WO3 (P4/nmm) by RPBE => unit-cell volume 117.9 Å³, number of atoms in the cell 8
Ti2CuBe3 (P6_3/mmc) by r²SCAN => unit-cell volume (12 atoms) 139.4 Å³, volume per atom 11.62 Å³
Hf2Sb2N (P-3m1) by r²SCAN => unit-cell volume 103.0 Å³, number of atoms in the cell 5, volume per atom 20.61 Å³
Ti2V2Ir (I4/mmm) by LDA => unit-cell volume (10 atoms) 137.8 Å³
Zr5Ti4Ir4 (I4/m) by r²SCAN => unit-cell volume (Z = 2) 488.5 Å³
c-BN by LDA => unit-cell volume (8 atoms) 45.84 Å³, volume per atom 5.730 Å³
RbYCu2Sb2 (P-3m1) by r²SCAN+rVV10 => unit-cell volume 157.2 Å³, number of formula units Z 1, volume per atom 26.20 Å³
Sr5Bi2O2 (P4/mmm) by mBEEF => unit-cell volume 264.9 Å³, number of atoms in the cell 9
FrRb2Ag3Sb2 (R-3m) by GGA-PBEsol => unit-cell volume (hexagonal axes, Z = 3) 806.0 Å³, volume per atom 33.58 Å³
Ge2Ga2Te5 (P-3m1) by LDA => unit-cell volume 233.1 Å³, number of atoms in the cell 9, volume per atom 25.90 Å³
wurtzite GaP (P63mc) by r²SCAN => unit-cell volume 81.03 Å³, number of atoms in the cell 4
HfTiS2Se2 (P1) by HSE06+D3(BJ) => unit-cell volume 123.8 Å³, number of atoms in the cell 6
pyrite-type CdS2 by PET-OMat-S (machine-learned potential) => unit-cell volume (Z = 4) 263.4 Å³, volume per atom 21.95 Å³
CrIrCo2 (Cmcm) by r²SCAN (remark: doubtful) => unit-cell volume (16 atoms) 194.4 Å³, volume per atom 12.15 Å³
KHTe2O6F2 (P1) by r²SCAN+rVV10 => unit-cell volume (12 atoms) 183.1 Å³
Mg2Sn2Se3Te (Cm) by HSE12s => unit-cell volume (16 atoms) 410.9 Å³, volume per atom 25.68 Å³